Computed values

* Ta2Fe3Sn (P63/mmc), Ga substituting for Sn, 1 in 6: DFT (PBEsol) electronic DOS in a window of about ±0.4 eV centered on the Fermi energy 0.989 states/eV per atom, spin polarization around the Fermi energy 2.92 %, total spin magnetic moment of the cell 27.1 μB, maximum local spin moment 1.558 μB
* HgBeS2 (Pna21), Al on Be's site: r2SCAN with HSE06 band edges E(1+/0) - E_VBM 2.56 eV, E_CBM - E(1+/0) 0.02 eV